crystal, symmetry, case, functional, remark, result
Ni2RhPd, "Pmmm, No. 47", -, r²SCAN, -, electric field gradient Vzz at Pd 1.04 ×10²¹ V/m²; asymmetry parameter of the electric field gradient at Pd 0.60; absolute value of eQV_zz/h at the palladium nucleus 16.6 MHz; highest Pd NQR frequency 4.70 MHz
a-(In2O3)0.639(SnO2)0.361, -, -, r2SCAN+rVV10, a learned potential made the glass, electronic dielectric constant 4.44; static dielectric constant ε0 16.0
rutile-type SiO2, -, -, DD-RSH-CAM, -, calculated Eg^dir − Eg (DD-RSH-CAM) 0.00 eV
LaIr2GeSi, "I4mm, No. 107", "neutral Ir-site vacancy (V_Ir), supercell size: 25 atoms, reference: pure elements", vdW-DF-cx, doubtful: it includes the strain energy of another functional's geometry, defect formation enthalpy ΔHf 1.78 eV
Fe3PdNi6, "P2_1/m, No. 11", "(010) facet, slab thickness = 8.1 Å", r²SCAN, -, magnetic moment 1.41 μB per atom
RbMg4Sb3, "P4/mmm, No. 123", P = 8 GPa, HSE, -, relative volume variation -18.95 %
Mg4ZnS5, "I-4m2, No. 119", -, GGA-PBEsol, -, second-order elastic constant C13 54.10 GPa; second-order elastic constant C33 79.03 GPa; second-order elastic constant C44 29.11 GPa; ν_VRH 0.351; polycrystalline longitudinal sound velocity 6.024 km s⁻¹; transverse elastic wave velocity in the polycrystal 2.883 km s⁻¹
C18H16O2, P21/c, -, SevenNet-l3i5+D3(BJ) (machine-learned potential), doubtful: it relaxed to a cell whose proportions differ from the given one's by over 8%, volume 9.2 A^3/atom
Y2CoIr4Si3, "P-4m2, No. 115", -, r2SCAN+SOC, -, orbital moment of Co for c-axis magnetisation 0.089 μB; μ_orb of Co (spins ∥ a) 0.103 μB
Ag2ZnSiTe4, "I-4, No. 82", at the lattice parameters of Ag2ZnTiTe4, HSE, -, calculated smallest direct gap 1.469 eV
Li2NaNbSe4, "I-42m, No. 121", -, SevenNet-0 (machine-learned potential), "doubtful: the cells may differ in a second way, such as a distortion that only some of them made, so their differences needn't come from the stated change; without LO-TO splitting", ω_max(Γ) 308 cm^-1
BaSi2O2N2, Pbcn, "(100) surface, ending in half a plane of Ba over O, from the bulk band edges", r²SCAN, -, surface ionization energy 2.57 eV
CaRu3B2, "P6/mmm, No. 191", -, GGA-PBEsol, -, lowest zone-centre optic mode frequency (negative when imaginary) -111.2 cm^-1
NaSrVO4, P21/c, -, r2SCAN shifted to the HSE06 gap, -, energy at which direct absorption first reaches 1 per micrometre 5.46 eV; calculated E_onset − Eg 0.01 eV; energy at which direct absorption first reaches 10 per micrometre 5.60 eV; absorption coefficient at 589 nm from direct transitions 0.00 per μm; ideal PCE at 0.5 μm absorber thickness (direct transitions only) 0.0 %
La16Al7N12, P-3m1, -, DFT-LDA, -, volume 19.4 A^3/atom
Rb2SrPu2O7, "I4/mmm, No. 139", -, r²SCAN, -, energy separation to the next valence band of the same spin 0.00 eV
Li2GeSe2Te, "Imm2, No. 44", -, r²SCAN, -, hole conductivity effective mass (directional harmonic mean) 0.500 m0
FeRhIrAl, "F-43m, No. 216", -, r²SCAN, -, Drude plasma energy ħΩ_p 4.60 eV; RMS Fermi velocity 4.51 ×10⁵ m/s; ρλ 16.0 ×10⁻¹⁶ Ω m²; transport spin polarization 84 %
Mg3ZnTe4, "P-43m, No. 215", (111) in-plane biaxial strain of +4.5%, r²SCAN, -, lowest zone-centre optic mode frequency (negative when imaginary) 62.21 cm^-1; average ε∞ 5.621; polarization-averaged long-wavelength refractive index 2.371
PdF4, "Fdd2, No. 43", -, r²SCAN, -, pressure coefficient of the band gap dE_g/dP 7.4 meV/GPa; calculated volume deformation potential of the band gap aV -0.25 eV; calculated change in the smallest direct energy gap per unit volumetric strain -0.49 eV; B 33.1 GPa
C32H28N2S4, "P-1, No. 2", -, r2SCAN+rVV10, -, electron density-of-states effective mass 9.9 m0; effective density of states for electrons at T = 300 K 7.8e+20 cm^-3; gap to the next-higher conduction band 0.27 eV; hole effective mass 14 m0; density of states effective mass of holes 12 m0; effective density of states at the valence band edge at 300 K 1e+21 cm^-3
Cd2Hg2ZnTe5, "R3m, No. 160", -, optB88-vdW, -, E_form -0.28 eV atom⁻¹
Ba4B2ON4, Cmce, O vacancy, r2SCAN with HSE06 band edges, further charges may be stable, double donor level (1+/2+) above Ev 1.84 eV; double donor level (1+/2+) below Ec 2.16 eV; donor level (0/1+) above Ev 3.22 eV; donor level (0/1+) below Ec 0.78 eV
I41/a SrWO4(101) on R3m InSe(0001), -, -, r2SCAN+rVV10, -, work of separation (WoS) 0.296 J/m^2; minimum interfacial distance 3.11 Å; interfacial dipole shift -0.280 eV
Mg2InC, "P6_3/mmc, No. 194", -, r²SCAN, -, magnetic moment 0.00 μB per atom
Mn2CoRu, "Imm2, No. 44", -, r²SCAN, -, elastic tensor component C44 26.5 GPa; elastic tensor component C55 124 GPa; elastic tensor component C66 143 GPa
Cs3Ba2CeO6, "C2/m, No. 12", -, HSE, -, largest unsigned sphere-projected magnetic moment among oxygen sites 0.23 μB
CuAsO3, Pmma, -, r2SCAN+rVV10, -, Cu-3d N(EF) per eV per Cu atom 0.17; As-4s N(EF) per eV per As atom 0.013; As-4p N(EF) per eV per As atom 0.013; O-2p N(EF) per eV per O atom 0.024
AgSnGaF6, "P312, No. 149", -, r²SCAN, -, volume 15.1 A^3/atom
Ca3ScCu4, "P4/mmm, No. 123", -, r²SCAN, -, electronic DOS in a window of about ±0.4 eV centered on the Fermi energy 0.689 states/eV per atom
YPd5Sn, "P4/mmm, No. 123", "Sc-for-Y substitution (Sc_Y), Sc doping level: 12.5%", r²SCAN, -, unit-cell parameter a 4.094 Å; cell parameter along the c axis 7.466 Å; average bond length at the dopant site (12 nearest neighbors) 2.844 Å; change in cell volume per atom -0.583 %
Sr2RuCuN, "P4/mmm, No. 123", 99Ru Mössbauer effect, r²SCAN, -, isomer shift at Ru nuclei with respect to a metallic Ru absorber 0.06 mm/s; Ru quadrupole coupling constant -1.70 mm/s; electric field gradient Vzz at Ru -22.0 ×10²¹ V/m²; asymmetry parameter of the electric field gradient at Ru 0.00